Computed values

Calculations on D022-TiGa3 (I4/mmm) with DFT-r2SCAN yield a resistivity rise at 300 K of 0.37 % per K, a resistivity at 77 K of 1.6 μΩ cm, a resistivity of 8nm wire along best of three axes at 300 K of 28 μΩ cm, a current weighted mean free path at 300 K of 13 nm, a Drude lifetime at 300 K of 18 fs and an electronic thermal conductivity by Wiedemann Franz at 300 K of 61 W/(m K).
Calculations on Fe1 Rh6 Ti5 (Immm) with DFT-r2SCAN yield a magnetic moment of 0.14 μB per atom.